crystal, symmetry, case, functional, lowest singlet exciton binding energy from the Bethe–Salpeter equation [eV], first bright exciton energy above S1 [meV], energy difference ΔE between the first non-dark singlet state and the lowest singlet state [meV], total oscillator strength per unit volume of the lowest-energy bright exciton [per nm³], first bright exciton's oscillator strength in its most strongly absorbed polarisation [per nm³], singlet–triplet energy gap ΔEST [meV]
glaserite-type K3NaMo2O8, P-3m1, gap: G0W0, the Bethe-Salpeter equation (on r2SCAN's bands), 3.014, 315, 315, 0.32, 0.5, 437.3